Calculated properties

Formula	Symmetry	Case	Functional	E_vac − E_CBM [eV]	experiment
InGaVF6	P312	(11-20) surface, ending in F over F, F and InGaV, from the bulk band edges	HSE	2.1	-
Mg3N2	R-3c	(10-11) surface, ending in Mg over N, Mg and N, from the bulk band edges	r²SCAN	2.2	-
(10-1)-oriented VMg3O4 surface	#13	outermost layer VMg3O4, subsurface VMg3O4, from the bulk band edges	r2SCAN+U	-0.2	-
(110)-oriented CaSbO4 surface	#2	11.4 Å thick layer	HSEsol	3.2	-
(110)-oriented ordered Mg0.5Hg0.5Se surface	#122	10.6 Å thick layer	LDA	4.7	-
(001)-oriented PbS3 surface	#11	outermost layer Pb, subsurface S, from the bulk band edges	HSE	3.9	-
(10-1)-oriented Fe2Rb4O5 surface	#15	outermost layer Rb, subsurface a half-occupied layer of O and Rb2Fe2O3, from the bulk band edges	r2SCAN+U	0.5	-
(110)-oriented BeZn2O3 surface	#44	outermost layer a half-occupied layer of O, subsurface Zn, from the bulk band edges	HSE	3.0	-
(001)-oriented Y2CaO4 surface	#62	outermost layer O, subsurface O and Ca, from the bulk band edges	r²SCAN	1.8	-
(10-11)-oriented AlSc3O6 surface	#148	outermost layer a half-occupied layer of Sc, subsurface O and ScO2, from the bulk band edges	r²SCAN	1.7	-
(010)-oriented PbS surface	#11	8.0 Å thick layer	GGA-PBEsol	3.6	PbS (Fm-3m): surface electron affinity = 4.6 eV (300 K)
(010)-oriented AlBiBa2S5 surface	#62	outermost layer Ba, subsurface S, from the bulk band edges	HSE	1.1	-